formula; symmetry; case; theory; remark; result
La4N2S3; Pnnm; -; r2SCAN with spin–orbit coupling; -; "spin splitting ΔEVB 0.00 meV; k-linear spin-splitting coefficient of the valence band 0.00 eV Å; spin-orbit-induced spin splitting in the conduction band 0.00 meV; spin-splitting parameter α of the conduction band 0.00 eV Å"
Ba4HfTi3O12; I4mm; -; r2SCAN meta-GGA; -; bulk modulus 151 GPa
HoTe(100)/Ni3Se2(10-11) stack; -; -; r2SCAN+rVV10; -; "ideal work of separation 1.52 J m⁻²; shortest nearest-neighbor distance across the interface 2.83 Å; contact potential difference -1.15 eV"
BaNiO2; Cmcm; oxygen-site carbon; r2SCAN with HSE06 band edges; further charges may be stable; "ZPL energy for hole capture by the -1 charge state 1.59 eV; lattice relaxation energy for hole capture by the -1 charge state 0.48 eV; ⟨ħω⟩ (h⁺ capture, initial q = -1) 61 meV; HR factor S, lower limit (h⁺ capture, charge state -1) 7.8; classical barrier for nonradiative hole capture in charge state -1 0.65 eV; emission maximum assuming radiative hole capture by a center of charge -1 1.11 eV"
LaGaSe2; Pm; -; r2SCAN and r2SCAN+rVV10; signs depend on the cell's orientation; "electro-optic coefficient r11 6.19 pm/V; electro-optic coefficient r33 5.49 pm/V; electro-optic coefficient r62 4.82 pm/V; electro-optic coefficient r21 2.32 pm/V; electro-optic coefficient r13 -1.40 pm/V; electro-optic coefficient r23 -1.06 pm/V"
vanadium disilicide; Fddd; on the lattice of TiSi2; DFT (PBEsol); -; lowest optical phonon frequency at Γ (imaginary shown as negative) 160.8 1/cm
RbNaPaS3; P21/m; -; r2SCAN+rVV10; -; "Pa–S nearest-neighbor distance 2.60 Å; Na–S nearest-neighbor distance 2.80 Å; Rb–S nearest-neighbor distance 3.18 Å"
La6PtSe5; C2/m; -; r2SCAN+rVV10; -; "ħω_p 1.66 eV; Fermi velocity vF (rms) 2.67 ×10⁵ m/s; product of electrical resistivity ρ and carrier mean free path λ 51.0 ×10⁻¹⁶ Ω m²; minimum plasma energy ħω_p 1.54 eV; max. plasma freq. 1.78 eV; resistivity scaling figure of merit ρλ for the best axis 44.1 ×10⁻¹⁶ Ω m²"
Be2GeSiN4; I-4; -; r2SCAN with the gap of HSE06, with independent particles; -; "extinction coefficient k of the film at 193 nm 0.17; real part of the film's complex refractive index at 193 nm 2.66"
Sc2Nb2C3; C2/m; -; r2SCAN meta-GGA; -; "reflectivity (450 nm) 39 %; reflectivity (550 nm) 39 %; reflectivity (633 nm) 43 %; reflectivity (650 nm) 44 %"
Hf3NbCN2; Imm2; +0.5% uniaxial strain along [001]; SOGGA11; -; "D(E) averaged from about 0.2 eV below to about 0.2 eV above EF 0.418 states/eV per atom; E_strain 0.307 meV atom⁻¹; σ_uniaxial (tensile > 0) 1.851 GPa"
C17H11Cl2CuHgN5; P-1; -; r2SCAN+rVV10; -; "mean Bader atomic volume of copper 10.7 Å3; mean Bader atomic volume of mercury 23.5 Å3; mean Bader atomic volume of carbon 10.6 Å3; mean Bader atomic volume of nitrogen 16.6 Å3; mean Bader atomic volume of hydrogen 6.2 Å3; mean Bader atomic volume of chlorine 32.7 Å3"
Ba3CrSb2O9; P-3m1; -; r2SCAN+U; -; heat of formation -2.46 eV/atom
Cu6Sn5(100) deposited on PbS(110); -; -; r2SCAN+rVV10 with HSE06 band edges; this method failed a lab check: a barrier's change between two metals on one substrate; hole barrier height 0.641 eV
antimony(III) oxide; Pccn; free holes; r2SCAN with spin–orbit coupling; -; (S²σ/τ)_max at T = 300 K subject to abs(S) ≥ 100 μV/K 4.0 ×10¹⁰ W/(m K² s)
L11 AuCu; -; -; r2SCAN+D3(BJ)-ATM; -; "D(E) averaged from about 0.2 eV below to about 0.2 eV above EF 0.290 states/eV per atom; average Fermi velocity 11.73 10⁵ m/s; total-energy difference E − E_I41/amd 63.06 meV atom⁻¹"
CrMg2AuN; P4/mmm; -; PET-OMat-S (machine-learned potential); not the ground state; heat of formation -0.46 eV/atom
manganese tetraboride; Pnnm; at 300 K; r2SCAN meta-GGA; -; "Λ_median of heat-carrying phonons 120 nm; median velocity of the phonons responsible for heat conduction 6.7 km s⁻¹; thermal-conductivity-weighted median phonon lifetime 17 ps"
Ba4TiP4 (110); P-43n; terminated by Ba (out of BaP), with P, Ba, Ba2TiP2, P, Ba, P, BaP, TiP, Ba, BaP and BaP beneath, from the bulk band edges; r2SCAN+rVV10; -; E_vac − E_VBM 2.59 eV
CsCr(NH3)6(ClO4)2Cl2; R-3; -; r2SCAN+U+rVV10; -; theoretical Eg^dir 4.84 eV
Ag2GeTe3; Cc; free holes; HSE06 with spin–orbit coupling; -; "Seebeck coefficient S at T = 300 K and doping concentration 1e+18 cm⁻³ 387 μV K⁻¹; Seebeck coefficient S at T = 300 K and doping concentration 1e+19 cm⁻³ 216 μV K⁻¹; Seebeck coefficient S at T = 300 K and doping concentration 1e+20 cm⁻³ 97 μV K⁻¹; Seebeck coefficient S at T = 300 K and doping concentration 1e+21 cm⁻³ 34 μV K⁻¹"
SrSb2F12; P-1; Si on Sb's site; HSE06 hybrid DFT; further charges may be stable; "acceptor ionization energy (0/−) 2.46 eV; (0/−) charge transition level below the CBM 4.78 eV"
Au32TeS15; P-43m; -; B3LYP; -; theoretical energy gap 3.21 eV
BiSc5Se4; Immm; -; r2SCAN meta-GGA; -; ρλ product along the least favorable axis 22.4 ×10⁻¹⁶ Ω m²